Formula; Space group; Case; Method; Remark; Result
MgFe2O4; C2/m; -; r²SCAN+U; -; "n-type DOS effective mass 17 m_e; effective DOS Nc (T = 300 K) 1.8e+21 cm^-3; energy offset of the next same-spin conduction band 0.00 eV; effective hole mass 3.0 m_e; effective hole mass for density of states calculations 5.4 m_e; effective valence band density of states (300 K) 3.1e+20 cm^-3"
HgIn8; I4/mmm; -; DFT (r2SCAN); -; "minimum mercury–indium bond distance d_min 3.23 Å; shortest In–In distance 3.23 Å"
double perovskite La2CoPtO6; -; -; r²SCAN+U; -; "antiferromagnetic transition temperature 10 K; mean-field critical temperature 15 K; Weiss temperature θW -6.8 K; magnon bandwidth W 3.3 meV; maximum magnon propagation speed 1.7 km s⁻¹; min. magnon speed 0.99 km s⁻¹"
Ti6Ga2O; Fm-3m; -; DFT (r2SCAN); -; "average phonon frequency of the Ti atoms 228 cm⁻¹; average phonon frequency of the Ga atoms 167 cm⁻¹; average phonon frequency of the O atoms 446 cm⁻¹"
Au2Ga; Cmc21; -; DFT (r2SCAN); -; "elastic modulus c44 38.9 GPa; elastic modulus c55 37.1 GPa; elastic modulus c66 17.6 GPa"
Mn3FeB4; Pm; -; DFT (r2SCAN); -; "elastic modulus c44 219 GPa; elastic modulus c55 183 GPa; elastic modulus c66 222 GPa; elastic modulus c15 -3.7 GPa; elastic modulus c25 1.1 GPa; elastic modulus c35 -5.2 GPa"
RbPSe6; Pca21; -; revPBE; it relaxed far from the starting structure; E_form -0.33 eV atom⁻¹
BH3Se; Pmc2_1; -; r²SCAN+rVV10; -; "minimum boron–hydrogen bond distance d_min 1.20 Å; minimum hydrogen–selenium bond distance d_min 1.47 Å"
ilmenite-type MnGeO3; R-3; at 600 K; r²SCAN+U; -; "median free path ℓ of the phonons that carry heat 22 nm; median velocity of the phonons responsible for heat conduction 3.8 km s⁻¹; median phonon lifetime (heat-carrying modes) 5.0 ps"
GaAl2P2Sb; Cm; (010) surface, 4.0 Å film; optB86b-vdW; -; surface electron affinity (EA) 3.80 eV
La2Zr2O7; C2/m; chlorine-for-oxygen substitution (Cl_O), Wyckoff 2c, x = 0, y = 0, z = 0.5; r²SCAN with HSE06 band edges; -; "(1+/0) charge transition level above the VBM 4.73 eV; (1+/0) charge transition level below the CBM 0.91 eV; (0/1-) charge transition level above the VBM 5.01 eV; (0/1-) charge transition level below the CBM 0.62 eV"
CuCd2GaTe4; I-42m; -; HSE06 with independent particles; -; "electronic dielectric constant ε∞ (HSE06, IPA) 7.79; α at 248 nm based on the HSE06 electronic structure 94.31 per μm"
GdVO4; I41/amd; (100) surface, 10.8 Å film; HSE12s; -; net spin moment 1.17 μ_B/atom
MnNbO4; I-4m2; -; r²SCAN+U; -; E_form -2.53 eV atom⁻¹
Y5SnGe2; I4/mcm; -; DFT (r2SCAN); -; "magnetization 0.047 T; Fermi-level spin polarization 64 %"
Cs3Na2TiP3; Cmce; -; r²SCAN+rVV10; -; "E_hull 0.0 meV/atom; E_coh per atom 2.97 eV atom⁻¹; mass per unit volume 3.61 g cm⁻³"